With HSE06 + spin-orbit coupling, we obtain for Si0.34375Ge0.65625/Si0.46875Ge0.40625Sn0.125 on Ge0.9375Sn0.0625(110) a conduction-band offset (Si₀.₄₆₈₇₅Ge₀.₄₀₆₂₅Sn₀.₁₂₅ minus Si₀.₃₄₃₇₅Ge₀.₆₅₆₂₅) of 0.0778 eV, a valence-band offset (Si₀.₃₄₃₇₅Ge₀.₆₅₆₂₅ minus Si₀.₄₆₈₇₅Ge₀.₄₀₆₂₅Sn₀.₁₂₅) of 0.0115 eV, a calculated bandgap of Si₀.₃₄₃₇₅Ge₀.₆₅₆₂₅ of 0.714 eV and a calculated bandgap of Si₀.₄₆₈₇₅Ge₀.₄₀₆₂₅Sn₀.₁₂₅ of 0.803 eV. Calculations on the InₓGa₁₋ₓAs (x = 0.4375)/InₓAl₁₋ₓAs (x = 0.4375) heterojunction on In₀.₃₇₅Al₀.₆₂₅As(001) with HSE06 + spin-orbit coupling yield a conduction-band offset (In₀.₄₃₇₅Al₀.₅₆₂₅As minus In₀.₄₃₇₅Ga₀.₅₆₂₅As) of 0.580 eV, a valence-band offset (In₀.₄₃₇₅Ga₀.₅₆₂₅As minus In₀.₄₃₇₅Al₀.₅₆₂₅As) of 0.304 eV, a calculated bandgap of In₀.₄₃₇₅Ga₀.₅₆₂₅As of 0.719 eV and a calculated bandgap of In₀.₄₃₇₅Al₀.₅₆₂₅As of 1.60 eV. Calculations on the ZnₓCd₁₋ₓSe (x = 0.125)/Zn₀.₀₆₂₅Cd₀.₅₆₂₅Mg₀.₃₇₅Se heterojunction on Zn₀.₂₅Cd₀.₇₅Se(001) with HSE06 + spin-orbit coupling yield a conduction-band offset (Zn₀.₀₆₂₅Cd₀.₅₆₂₅Mg₀.₃₇₅Se minus Zn₀.₁₂₅Cd₀.₈₇₅Se) of 0.393 eV, a valence-band offset (Zn₀.₁₂₅Cd₀.₈₇₅Se minus Zn₀.₀₆₂₅Cd₀.₅₆₂₅Mg₀.₃₇₅Se) of 0.297 eV, a calculated bandgap of Zn₀.₁₂₅Cd₀.₈₇₅Se of 1.44 eV and a calculated bandgap of Zn₀.₀₆₂₅Cd₀.₅₆₂₅Mg₀.₃₇₅Se of 2.13 eV. With HSE06 + spin-orbit coupling, we obtain for the MgS₁₋ₓTeₓ (x = 0.625)/ZnₓCd₁₋ₓTe (x = 0.9375) heterojunction on ZnTe(001) a conduction-band offset (Zn₀.₉₃₇₅Cd₀.₀₆₂₅Te minus MgS₀.₃₇₅Te₀.₆₂₅) of -0.024 eV, a valence-band offset (MgS₀.₃₇₅Te₀.₆₂₅ minus Zn₀.₉₃₇₅Cd₀.₀₆₂₅Te) of -0.801 eV, a calculated bandgap of MgS₀.₃₇₅Te₀.₆₂₅ of 2.740 eV and a calculated bandgap of Zn₀.₉₃₇₅Cd₀.₀₆₂₅Te of 1.915 eV. With a dielectric-dependent hybrid + spin-orbit coupling, we obtain for Y0.5Bi0.5ScO3/Sr0.5Ca0.5Zr0.5Ti0.5O3 on Sr0.5Ca0.5Zr0.5Ti0.5O3(001) (remark: this method failed a lab check: barrier for electrons) a conduction-band offset (Sr₀.₅Ca₀.₅Zr₀.₅Ti₀.₅O₃ minus Y₀.₅Bi₀.₅ScO₃) of -0.694 eV. With HSE06 + spin-orbit coupling, we obtain for the ZnₓCd₁₋ₓTe (x = 0.3125)/Zn₀.₂₅Cd₀.₂₅Mg₀.₅Te heterojunction on Zn₀.₃₇₅Cd₀.₆₂₅Te(001) a conduction-band offset (Zn₀.₂₅Cd₀.₂₅Mg₀.₅Te minus Zn₀.₃₁₂₅Cd₀.₆₈₇₅Te) of 0.441 eV, a valence-band offset (Zn₀.₃₁₂₅Cd₀.₆₈₇₅Te minus Zn₀.₂₅Cd₀.₂₅Mg₀.₅Te) of 0.359 eV, a calculated bandgap of Zn₀.₃₁₂₅Cd₀.₆₈₇₅Te of 1.40 eV and a calculated bandgap of Zn₀.₂₅Cd₀.₂₅Mg₀.₅Te of 2.20 eV. With HSE06 + spin-orbit coupling, we obtain for the InₓGa₁₋ₓN (x = 0.1875)/AlₓGa₁₋ₓN (x = 0.75) heterojunction on GaN(0001) a conduction-band offset (Al₀.₇₅Ga₀.₂₅N minus In₀.₁₈₇₅Ga₀.₈₁₂₅N) of 1.450 eV, a calculated bandgap of In₀.₁₈₇₅Ga₀.₈₁₂₅N of 2.385 eV and a calculated bandgap of Al₀.₇₅Ga₀.₂₅N of 4.544 eV. Calculations on the In₀.₆₂₅Ga₀.₃₇₅As₀.₃₇₅P₀.₆₂₅/InₓAl₁₋ₓAs (x = 0.625) heterojunction on In₀.₆₂₅Ga₀.₃₇₅As₀.₃₇₅P₀.₆₂₅(001) with HSE06 + spin-orbit coupling yield a conduction-band offset (In₀.₆₂₅Al₀.₃₇₅As minus In₀.₆₂₅Ga₀.₃₇₅As₀.₃₇₅P₀.₆₂₅) of 0.111 eV, a valence-band offset (In₀.₆₂₅Ga₀.₃₇₅As₀.₃₇₅P₀.₆₂₅ minus In₀.₆₂₅Al₀.₃₇₅As) of -0.164 eV, a calculated bandgap of In₀.₆₂₅Ga₀.₃₇₅As₀.₃₇₅P₀.₆₂₅ of 1.23 eV and a calculated bandgap of In₀.₆₂₅Al₀.₃₇₅As of 1.18 eV. With HSE06 + spin-orbit coupling, we obtain for the In₀.₆₂₅Al₀.₃₇₅As₀.₅₆₂₅Sb₀.₄₃₇₅/indium arsenide heterojunction on GaSb(001) a conduction-band offset (InAs minus In₀.₆₂₅Al₀.₃₇₅As₀.₅₆₂₅Sb₀.₄₃₇₅) of -0.676 eV, a valence-band offset (In₀.₆₂₅Al₀.₃₇₅As₀.₅₆₂₅Sb₀.₄₃₇₅ minus InAs) of 0.174 eV, a calculated bandgap of In₀.₆₂₅Al₀.₃₇₅As₀.₅₆₂₅Sb₀.₄₃₇₅ of 0.764 eV and a calculated bandgap of InAs of 0.263 eV. Calculations on Al0.8125Ga0.1875As0.125Sb0.875/GaSb on GaSb(001) with HSE06 + spin-orbit coupling yield a conduction-band offset (GaSb minus Al₀.₈₁₂₅Ga₀.₁₈₇₅As₀.₁₂₅Sb₀.₈₇₅) of -0.419 eV, a valence-band offset (Al₀.₈₁₂₅Ga₀.₁₈₇₅As₀.₁₂₅Sb₀.₈₇₅ minus GaSb) of -0.417 eV, a calculated bandgap of Al₀.₈₁₂₅Ga₀.₁₈₇₅As₀.₁₂₅Sb₀.₈₇₅ of 1.425 eV and a calculated bandgap of GaSb of 0.589 eV. Calculations on the Si₁₋ₓGeₓ (x = 0.40625)/Si₁₋ₓGeₓ (x = 0.21875) heterojunction on Si(001) with HSE06 + spin-orbit coupling yield a conduction-band offset (Si₀.₇₈₁₂₅Ge₀.₂₁₈₇₅ minus Si₀.₅₉₃₇₅Ge₀.₄₀₆₂₅) of -0.073 eV, a valence-band offset (Si₀.₅₉₃₇₅Ge₀.₄₀₆₂₅ minus Si₀.₇₈₁₂₅Ge₀.₂₁₈₇₅) of 0.198 eV, a calculated bandgap of Si₀.₅₉₃₇₅Ge₀.₄₀₆₂₅ of 0.831 eV and a calculated bandgap of Si₀.₇₈₁₂₅Ge₀.₂₁₈₇₅ of 0.956 eV. With HSE06 + spin-orbit coupling, we obtain for ZnSe/Cd0.25Mg0.75S0.75Se0.25 on ZnSe(110) a conduction-band offset (Cd₀.₂₅Mg₀.₇₅S₀.₇₅Se₀.₂₅ minus ZnSe) of 0.118 eV, a valence-band offset (ZnSe minus Cd₀.₂₅Mg₀.₇₅S₀.₇₅Se₀.₂₅) of 0.877 eV, a calculated bandgap of ZnSe of 2.323 eV and a calculated bandgap of Cd₀.₂₅Mg₀.₇₅S₀.₇₅Se₀.₂₅ of 3.318 eV.